Computed values

According to r²SCAN, Sr2PtAgZn6 (space group C2/m) has a volume of the unit cell (20 atoms) of 425.4 Å³. According to r²SCAN, barium carbide (space group C2/m) has a unit cell volume of 280.8 Å³ and a number of formula units Z of 4. At the PET-OMat-S (machine-learned potential) level, AlAsGaIn₂N₃ (space group Cm) shows a unit cell volume of 260.8 Å³, a number of atoms in the cell of 16 and a volume per atom of 16.30 Å³. According to r²SCAN, AlCu₂GaO₄ (space group Pmma) has a unit cell volume of 166.4 Å³ and a number of formula units Z of 2. At the PET-MAD-S 1.6 (machine-learned potential) level, CsI₂Tl (space group R3m) shows a unit-cell volume (hexagonal axes) of 602.3 Å³ and a number of formula units Z of 3. At the PBEsol level, HfO₄Sn (space group P4̄m2) shows a unit-cell volume of 67.24 Å³, a number of formula units Z of 1 and a volume per atom of 11.21 Å³. At the r2SCAN+rVV10 level, In₂SSe₂ (space group I4₁md) shows a cell volume V (Z = 4) of 658.2 Å³ and a volume per atom of 32.91 Å³. At the GFN1-xTB (tight binding) level, SiSn (space group R3̄m) shows a volume of the conventional unit cell (hexagonal axes) of 317.3 Å³ and a number of formula units Z of 6. At the vdW-DF-C09 level, AlBP₂ (space group P4̄m2) shows a cell volume (Z = 1) of 64.50 Å³ and a volume per atom of 16.12 Å³. According to r2SCAN+rVV10, C₁₉H₁₃BrO₃S (space group P1̄) has a cell volume (Z = 2) of 758.5 Å³. At the PBEsol level, CuLaO₂ (space group P6₃/mmc) shows a unit cell volume (Z = 2) of 141.4 Å³. According to GFN1-xTB (tight binding), titanium carbide (space group R3m) (remark: doubtful: it relaxed to a cell whose proportions differ from the given one's by over 8%) has a unit-cell volume (hexagonal axes, 24 atoms) of 301.8 Å³ and a volume per atom of 12.58 Å³.